formula; space group; theory; result
HfTi3O8; Pm, no. 6; PBEsol; unit cell volume (12 atoms) 209.0 Å³
SrAg2F4; C2/m, no. 12; r2SCAN; "unit cell volume 253.0 Å³; number of atoms in the cell 14"